First-principles data

Task: estimate the r²SCAN result for Mg2Ni3Si [R-3m].
Answer: cell volume V (hexagonal axes, Z = 3) 232.2 Å³